DFT results

We ran GFN1-xTB (tight binding) on rhombohedral Al<sub>6</sub>InP<sub>7</sub> (#160) and found that its unit cell volume (hexagonal axes) is 932.4 Å³ and its number of atoms in the cell is 42. We ran DFT-r2SCAN on orthorhombic MoZrGe (#62) and found that its unit cell volume is 209.6 Å³ and its number of atoms in the cell is 12. We ran DFT-r2SCAN on Fe2BC (Amm2) and found that its unit cell volume (8 atoms) is 66.59 Å³ and its volume per atom is 8.324 Å³. When tetragonal BeZnSi<sub>2</sub>N<sub>4</sub> (#82) is calculated with DFT-r2SCAN, the unit cell volume is 148.5 Å³ and the number of atoms in the cell is 16.